DFT results

Task: estimate the r2SCAN meta-GGA result for Ga6NP2As3 (space group P3m1).
Answer: unit cell volume 239.4 Å³ and number of formula units Z 1